With r²SCAN with HSE06 band edges, we obtain for Cr incorporated on the Zn sublattice in ordered Cd0.2Zn0.8O in I-4m2 (Wyckoff site 4e at 0, 0, 0.39, growth conditions giving the lowest defect formation energy) (remark: further charges may be stable) an E_form (E_F at midgap) of -0.47 eV.
With r2SCAN, we obtain for Ti2V2Al in C2/m a 3d orbital population per Ti atom (occupied states) of 2.9, an occupied Ti 3d band center relative to the Fermi level of -1.58 eV, a 3d orbital population per V atom (occupied states) of 3.9, an occupied V 3d band center relative to the Fermi level of -1.56 eV, a 3p orbital population per Al atom (occupied states) of 2.6 and an occupied Al 3p band center relative to the Fermi level of -2.77 eV.
Calculations on YZr2N3 in I4/mmm with r2SCAN yield an Y-site V_zz of 5.50 ×10²¹ V/m², an EFG asymmetry parameter η at the Y site of 0.00, a Zr-site V_zz of -3.85 ×10²¹ V/m², an EFG asymmetry parameter η at the Zr site of 0.00, an abs(C_Q) for Zr of 16.4 MHz and a max. NQR freq. (Zr) of 4.91 MHz.
With MACE-MPA-0 (machine-learned potential), we obtain for Rb2Cs2OBr2 in I4/mmm a c44 of 3.07 GPa, a Hill-averaged Poisson ratio of 0.304, a longitudinal sound velocity v_l (polycrystalline) of 2.449 km/s, a polycrystalline shear wave velocity of 1.300 km/s and a Debye temperature from elastic constants of 124.9 K.
Calculations on Tb incorporated on the Zn sublattice in Zn2Si2SbAs3 in C2 with HSE06 (remark: 4f levels left out) yield a (+/0) donor level above the valence band of 1.27 eV, a (+/0) donor level below the conduction band of 0.11 eV, a (0/−) acceptor level above the valence band of 1.35 eV and a (0/−) acceptor level below the conduction band of 0.03 eV.
With HSE06, we obtain for W incorporated on the Ta sublattice in Ta2O3(TeO3)2 in P21/c (crystallographic site 4e, x/a = 0.37, y/b = 0.0, z/c = 0.6) a (+/0) donor level above the valence band of 3.53 eV, a (+/0) donor level below the conduction band of 1.14 eV, a (2−/3−) triple acceptor level above the valence band of 4.57 eV and a (2−/3−) triple acceptor level below the conduction band of 0.10 eV.
With r²SCAN+rVV10, we obtain for La4Sb3As in Cmmm a DOS at E_F with SOC of 0.08 per eV per atom.
Calculations on NaPuO2(CO3) in P63/mmc with r2SCAN yield an energy separation to the next valence band of the same spin of 0.00 eV.
Calculations on rutile-type iridium dioxide (under uniaxial strain of +2% in the [100] direction) with revTPSS yield a DOS near E_F (about ±0.2 eV) of 0.504 states/eV per atom, a strain energy of 1.096 meV atom⁻¹ and a tension-positive uniaxial stress of 1.745 GPa.
With HSE12s, we obtain for Hf2ZrTiN4 in Pmmm (remark: without LO-TO splitting) a highest-frequency Γ mode without LO–TO splitting of 594 cm^-1.
Calculations on palmierite-type strontium orthovanadate (ε_biax = -3.6% in the (0001) plane) with r2SCAN (remark: doubtful: two programs disagree under PBEsol) yield a lowest Γ-point phonon frequency excluding acoustic modes (imaginary reported as negative) of 28.74 cm^-1.
Calculations on KUH2Cl8 in P-1 with r²SCAN+rVV10 yield a CBM effective mass of 15.00 m_e.